First-principles data

With r²SCAN shifted to the HSE06 gap, we obtain for the radium mercury tantalum oxide Ra3HgTa2O9 (space group P-3m1, no. 164) an E_onset (direct absorption, α = 1/μm) of 4.99 eV, a calculated onset–gap separation (E_onset − E_gap) of 0.30 eV, an E_onset (direct absorption, α = 10/μm) of 5.04 eV, a direct absorption coefficient at 589 nm of 0.00 per μm and an ideal solar cell efficiency for a 0.5 μm thick absorber with direct absorption only of 0.0 %.

Calculations on the rubidium lithium magnesium fluoride RbLi2Mg2F7 (space group I4/mmm, no. 139) with r²SCAN shifted to the HSE06 gap yield an E_onset (direct absorption, α = 1/μm) of 10.05 eV, a calculated onset–gap separation (E_onset − E_gap) of 0.33 eV, an E_onset (direct absorption, α = 10/μm) of 10.51 eV, a direct absorption coefficient at 589 nm of 0.00 per μm and an ideal solar cell efficiency for a 0.5 μm thick absorber with direct absorption only of 0.0 %.

Calculations on LiCoP3O9 (space group P212121) with r²SCAN+U shifted to the HSE06 gap yield an E_onset (direct absorption, α = 1/μm) of 6.16 eV, a calculated onset–gap separation (E_onset − E_gap) of 1.25 eV, an E_onset (direct absorption, α = 10/μm) of 7.75 eV, a direct absorption coefficient at 589 nm of 0.00 per μm and an ideal solar cell efficiency for a 0.5 μm thick absorber with direct absorption only of 0.0 %.

With r²SCAN shifted to the HSE06 gap, we obtain for TlHgGaF6 (space group P312) an E_onset (direct absorption, α = 1/μm) of 4.16 eV, a calculated onset–gap separation (E_onset − E_gap) of 0.27 eV, an E_onset (direct absorption, α = 10/μm) of 4.67 eV, a direct absorption coefficient at 589 nm of 0.00 per μm and an ideal solar cell efficiency for a 0.5 μm thick absorber with direct absorption only of 0.0 %.

Calculations on the magnesium iron indium oxide MgFeInO4 (space group Imma, no. 74) with r²SCAN+U shifted to the HSE06 gap yield an E_onset (direct absorption, α = 1/μm) of 4.28 eV, a calculated onset–gap separation (E_onset − E_gap) of 0.15 eV, an E_onset (direct absorption, α = 10/μm) of 4.48 eV, a direct absorption coefficient at 589 nm of 0.00 per μm and an ideal solar cell efficiency for a 0.5 μm thick absorber with direct absorption only of 0.0 %.

With r²SCAN shifted to the HSE06 gap, we obtain for the barium europium zinc oxide Ba5Eu8Zn4O21 (space group I4/m, no. 87) an E_onset (direct absorption, α = 1/μm) of 3.08 eV, a calculated onset–gap separation (E_onset − E_gap) of 0.02 eV, an E_onset (direct absorption, α = 10/μm) of 3.19 eV, a direct absorption coefficient at 589 nm of 0.00 per μm and an ideal solar cell efficiency for a 0.5 μm thick absorber with direct absorption only of 3.7 %.

With r²SCAN+rVV10 shifted to the HSE06 gap, we obtain for the barium erbium indium sulfide Ba2ErInS5 (space group Cmc2_1, no. 36) (remark: 4f levels left out) an E_onset (direct absorption, α = 1/μm) of 2.85 eV, a calculated onset–gap separation (E_onset − E_gap) of 0.10 eV, an E_onset (direct absorption, α = 10/μm) of 3.94 eV, a direct absorption coefficient at 589 nm of 0.00 per μm and an ideal solar cell efficiency for a 0.5 μm thick absorber with direct absorption only of 6.2 %.

Calculations on the calcium scandium gallium sulfide Ca2ScGaS5 (space group Cmc2_1, no. 36) with r²SCAN shifted to the HSE06 gap yield an E_onset (direct absorption, α = 1/μm) of 3.24 eV, a calculated onset–gap separation (E_onset − E_gap) of 0.48 eV, an E_onset (direct absorption, α = 10/μm) of 3.84 eV, a direct absorption coefficient at 589 nm of 0.00 per μm and an ideal solar cell efficiency for a 0.5 μm thick absorber with direct absorption only of 2.4 %.

Calculations on the potassium lead scandium chloride KPbScCl6 (space group P-31c, no. 163) with r²SCAN shifted to the HSE06 gap + spin-orbit coupling yield an E_onset (direct absorption, α = 1/μm) of 4.88 eV, a calculated onset–gap separation (E_onset − E_gap) of 0.00 eV, an E_onset (direct absorption, α = 10/μm) of 4.88 eV, a direct absorption coefficient at 589 nm of 0.00 per μm and an ideal solar cell efficiency for a 0.5 μm thick absorber with direct absorption only of 0.0 %.

Calculations on the francium gallium oxide FrGaO2 (space group Ima2, no. 46) with r²SCAN shifted to the HSE06 gap yield an E_onset (direct absorption, α = 1/μm) of 4.70 eV, a calculated onset–gap separation (E_onset − E_gap) of 0.18 eV, an E_onset (direct absorption, α = 10/μm) of 5.47 eV, a direct absorption coefficient at 589 nm of 0.00 per μm and an ideal solar cell efficiency for a 0.5 μm thick absorber with direct absorption only of 0.0 %.

With r²SCAN+U shifted to the HSE06 gap, we obtain for the rubidium iron scandium fluoride RbFeScF6 (space group C2, no. 5) an E_onset (direct absorption, α = 1/μm) of 4.64 eV, a calculated onset–gap separation (E_onset − E_gap) of 0.51 eV, an E_onset (direct absorption, α = 10/μm) of 8.50 eV, a direct absorption coefficient at 589 nm of 0.00 per μm and an ideal solar cell efficiency for a 0.5 μm thick absorber with direct absorption only of 0.0 %.

With r²SCAN+rVV10 shifted to the HSE06 gap, we obtain for C10H11Br2CuNO5S (space group P-1, no. 2) an E_onset (direct absorption, α = 1/μm) of 4.01 eV, a calculated onset–gap separation (E_onset − E_gap) of 1.09 eV, an E_onset (direct absorption, α = 10/μm) of 4.06 eV, a direct absorption coefficient at 589 nm of 0.00 per μm and an ideal solar cell efficiency for a 0.5 μm thick absorber with direct absorption only of 0.8 %.

Calculations on LiAgTiF6 (space group P-31c) with r²SCAN shifted to the HSE06 gap yield an E_onset (direct absorption, α = 1/μm) of 4.20 eV, a calculated onset–gap separation (E_onset − E_gap) of 0.05 eV, an E_onset (direct absorption, α = 10/μm) of 4.27 eV, a direct absorption coefficient at 589 nm of 0.00 per μm and an ideal solar cell efficiency for a 0.5 μm thick absorber with direct absorption only of 0.0 %.

With r²SCAN+rVV10 shifted to the HSE06 gap, we obtain for Cs2LiScI6 (space group P-3m1) an E_onset (direct absorption, α = 1/μm) of 3.54 eV, a calculated onset–gap separation (E_onset − E_gap) of 0.27 eV, an E_onset (direct absorption, α = 10/μm) of 3.65 eV, a direct absorption coefficient at 589 nm of 0.00 per μm and an ideal solar cell efficiency for a 0.5 μm thick absorber with direct absorption only of 1.1 %.

With r²SCAN shifted to the HSE06 gap, we obtain for the gadolinium yttrium silver oxide GdYAg2O4 (space group P-3m1, no. 164) an E_onset (direct absorption, α = 1/μm) of 4.49 eV, a calculated onset–gap separation (E_onset − E_gap) of 0.64 eV, an E_onset (direct absorption, α = 10/μm) of 4.57 eV, a direct absorption coefficient at 589 nm of 0.00 per μm and an ideal solar cell efficiency for a 0.5 μm thick absorber with direct absorption only of 0.0 %.

With r²SCAN+U shifted to the HSE06 gap, we obtain for SrMgCo(PO4)2 (space group P-1, no. 2) an E_onset (direct absorption, α = 1/μm) of 4.89 eV, a calculated onset–gap separation (E_onset − E_gap) of 0.06 eV, an E_onset (direct absorption, α = 10/μm) of 7.30 eV, a direct absorption coefficient at 589 nm of 0.00 per μm and an ideal solar cell efficiency for a 0.5 μm thick absorber with direct absorption only of 0.0 %.

With r²SCAN+rVV10 shifted to the HSE06 gap, we obtain for (H3O)BF4 (space group P-1, no. 2) an E_onset (direct absorption, α = 1/μm) of 10.91 eV, a calculated onset–gap separation (E_onset − E_gap) of 0.51 eV, an E_onset (direct absorption, α = 10/μm) of 11.41 eV, a direct absorption coefficient at 589 nm of 0.00 per μm and an ideal solar cell efficiency for a 0.5 μm thick absorber with direct absorption only of 0.0 %.

With r²SCAN shifted to the HSE06 gap, we obtain for the silver magnesium fluoride AgMgF4 (space group P2_1/c, no. 14) an E_onset (direct absorption, α = 1/μm) of 2.84 eV, a calculated onset–gap separation (E_onset − E_gap) of 0.01 eV, an E_onset (direct absorption, α = 10/μm) of 3.04 eV, a direct absorption coefficient at 589 nm of 0.00 per μm and an ideal solar cell efficiency for a 0.5 μm thick absorber with direct absorption only of 6.2 %.

With r²SCAN+rVV10 shifted to the HSE06 gap, we obtain for Ag2CdCl4 (space group I-42m) an E_onset (direct absorption, α = 1/μm) of 3.27 eV, a calculated onset–gap separation (E_onset − E_gap) of 0.03 eV, an E_onset (direct absorption, α = 10/μm) of 5.25 eV, a direct absorption coefficient at 589 nm of 0.00 per μm and an ideal solar cell efficiency for a 0.5 μm thick absorber with direct absorption only of 2.3 %.

With r²SCAN shifted to the HSE06 gap, we obtain for Y2Ge2O7 (space group P-1) an E_onset (direct absorption, α = 1/μm) of 5.63 eV, a calculated onset–gap separation (E_onset − E_gap) of 0.25 eV, an E_onset (direct absorption, α = 10/μm) of 6.58 eV, a direct absorption coefficient at 589 nm of 0.00 per μm and an ideal solar cell efficiency for a 0.5 μm thick absorber with direct absorption only of 0.0 %.

With r²SCAN+U shifted to the HSE06 gap, we obtain for the cesium molybdenum fluoride Cs3MoF8 (space group I-42m, no. 121) an E_onset (direct absorption, α = 1/μm) of 5.99 eV, a calculated onset–gap separation (E_onset − E_gap) of 2.32 eV, an E_onset (direct absorption, α = 10/μm) of 6.85 eV, a direct absorption coefficient at 589 nm of 0.00 per μm and an ideal solar cell efficiency for a 0.5 μm thick absorber with direct absorption only of 0.0 %.

With r²SCAN shifted to the HSE06 gap, we obtain for RaCa6O(PO4)4 (space group R-3m) an E_onset (direct absorption, α = 1/μm) of 6.23 eV, a calculated onset–gap separation (E_onset − E_gap) of 0.19 eV, an E_onset (direct absorption, α = 10/μm) of 7.58 eV, a direct absorption coefficient at 589 nm of 0.00 per μm and an ideal solar cell efficiency for a 0.5 μm thick absorber with direct absorption only of 0.0 %.

With r²SCAN+rVV10 shifted to the HSE06 gap, we obtain for C14H13F3O5 (space group P-1) an E_onset (direct absorption, α = 1/μm) of 4.96 eV, a calculated onset–gap separation (E_onset − E_gap) of 0.02 eV, an E_onset (direct absorption, α = 10/μm) of 5.11 eV, a direct absorption coefficient at 589 nm of 0.00 per μm and an ideal solar cell efficiency for a 0.5 μm thick absorber with direct absorption only of 0.0 %.

With r²SCAN shifted to the HSE06 gap, we obtain for the lithium actinium indium oxide Li2AcInO4 (space group I-42m, no. 121) an E_onset (direct absorption, α = 1/μm) of 4.26 eV, a calculated onset–gap separation (E_onset − E_gap) of 0.02 eV, an E_onset (direct absorption, α = 10/μm) of 4.89 eV, a direct absorption coefficient at 589 nm of 0.00 per μm and an ideal solar cell efficiency for a 0.5 μm thick absorber with direct absorption only of 0.0 %.